niningerite (magnesium monosulfide), temperature: 300, bands: hse06, carriers: holes, doping: 19 | AMSET without the carriers' screening of phonons (r2SCAN's bands fitted to HSE06's, with spin-orbit coupling) | Seebeck coefficient with 10¹⁹ holes per cm³ at 300 K by AMSET 368 μV/K | peak power factor with holes at 300 K by AMSET 6.4 μW/(cm K²) | peak power factor with holes at 300 K by AMSET along the best axis 6.4 μW/(cm K²) | ratio of the best axis's peak power factor with holes at 300 K by AMSET to the worst axis's at that doping 1.0 | peak figure of merit with holes at 300 K for an assumed lattice 0.15
SnGeTeS [R3m], temperature: 300, bands: hse06, carriers: holes, doping: 19 | AMSET without the carriers' screening of phonons (r2SCAN's bands fitted to HSE06's, with spin-orbit coupling) | Seebeck coefficient with 10¹⁹ holes per cm³ at 300 K by AMSET 216 μV/K | peak power factor with holes at 300 K by AMSET 14.3 μW/(cm K²) | peak power factor with holes at 300 K by AMSET along the best axis 22.6 μW/(cm K²) | ratio of the best axis's peak power factor with holes at 300 K by AMSET to the worst axis's at that doping 1.1 | peak figure of merit with holes at 300 K for an assumed lattice 0.33